Calculated properties

- LiIO$_{2}$Cl$_{2}$ in Cmcm: the study of doping limits (r²SCAN, against HSE06's band edges) n-type dopability limit below the conduction-band minimum (CBM) 1.40 eV, p-type doping limit relative to the valence band maximum 1.38 eV